Simulation summary

| crystal | symmetry | method | c_v at 298 K [kJ/(kg K)] |
|---|---|---|---|
| ordered Mg0.5Zn0.5O | Pna2_1, orthorhombic | r2SCAN | 0.623 |
| Ba3Sc2O5S | P4/mmm | r2SCAN | 0.382 |